Task: estimate the LAK result for Ba4AsCl5 (Immm, no. 71).
Answer: calculated band gap 1.8 eV

Q: What does r2SCAN with HSE06's shift give for Si0.75Ti0.25O2 glass (remark: a learned potential made the glass)?
A: The calculated Tauc gap is 4.955 eV and the refractive index at 633 nm is 1.623.

Task: estimate the r2SCAN+U+rVV10 result for Ti2Cs3Cl9 (P6_3/mmc, no. 194).
Answer: energy above hull 0.0 meV/atom and density 3.35 g/cm³

Q: What does SevenNet-l3i5 (machine-learned potential) give for Ni2TaZrGe4 (P4mm, no. 99) (remark: without LO-TO splitting)?
A: The highest zone-center phonon frequency is 262 cm⁻¹.

Q: What does DFT (r2SCAN) give for Ir3MnBa2O12 (R-3m, no. 166)?
A: The sizes of spin moments (with spin-orbit coupling, Mn) is 2.38 μB and the sizes of spin moments (with spin-orbit coupling, Ir) is 0.53 μB.

Q: What does DFT (r2SCAN) give for a self-localized hole in CsOH·2H2O (Pca2_1, no. 29)?
A: The trapping energy is 1.66 eV, the level above valence band is 3.98 eV and the distortion energy is 2.32 eV.

Task: estimate the DFT (r2SCAN) result for Cu2AgLiCl4 (I-42m, no. 121).
Answer: formation energy -0.9 eV per atom

Task: estimate the DFT (r2SCAN) result for ZrMo2N4 (P212121).
Answer: net magnetic moment 0.0 μB per atom

Q: What does hybrid DFT (HSE06) give for ordered In0.5Al0.5Sb (P-4m2, no. 115)?
A: The calculated least direct gap is 1.27 eV.

Task: estimate the DFT (r2SCAN) result for CoNa6Se4 (11-20) (P6_3mc, no. 186) (terminated by Na (out of NaSe) over Se (out of NaSe) and Na, from the bulk band edges).
Answer: surface ionization energy 3.5 eV

Task: estimate the DFT (r2SCAN) result for Al3Zn (Pm-3m, no. 221).
Answer: bulk modulus 89 GPa

Q: What does r2SCAN+rVV10 with HSE06 band edges give for a Nd-on-Tl antisite defect in NdTlS2 (R-3m, no. 166) (in the growth that favours it most) (remark: further charges may be stable)?
A: The formation energy with Fermi level at valence band top (charge +2) is -0.77 eV, the formation energy with Fermi level at valence band top (charge +1) is 1.29 eV and the formation energy with Fermi level at valence band top (charge 0) is 3.43 eV.

Task: estimate the DFT (r2SCAN) result for Zn2HgMgS4 (I-42m, no. 121).
Answer: isochoric specific heat at 298 K 0.373 J/(g K)

Q: What does DFT (r2SCAN) give for Y4CO2N (I4/mmm, no. 139)?
A: The elastic constant (C11) is 318 GPa, the elastic constant (C12) is 73.0 GPa, the elastic constant (C13) is 69.9 GPa, the elastic constant (C33) is 350 GPa, the elastic constant (C44) is 109 GPa and the elastic constant (C66) is 108 GPa.

As measured, Na2Po (Fm-3m) has a density of 4.08 g/cm³ (fluorite type, calculated from lattice parameter).
Q: What does r2SCAN+rVV10 give for antifluorite sodium polonide?
A: The shear modulus is 10.8 GPa, the Young's modulus is 27.2 GPa, the Poisson ratio is 0.26, the density is 4.15 g/cm³, the hydrostatic bulk modulus is 19.1 GPa and the universal anisotropy index is 0.03.

Task: estimate the r2SCAN with spin–orbit coupling result for electrons in the conduction band of AlInAg2O4 (P-3m1, no. 164) (remark: The undoped crystal's own electrons and holes change the coefficient by 10 μV/K or more up to 10¹⁸ per cm³ at 900 K, and the second set's often at heavier doping and lower temperature too. Those values hang on the gap, and on giving electrons and holes the same relaxation time. r2SCAN usually makes a gap too narrow. HSE06 gives these bands a gap of 2.03 eV).
Answer: Seebeck coefficient at 900 K (doping 1e+18 per cm³) -499 μV/K, Seebeck coefficient at 900 K (doping 1e+19 per cm³) -323 μV/K and Seebeck coefficient at 900 K (doping 1e+20 per cm³) -143 μV/K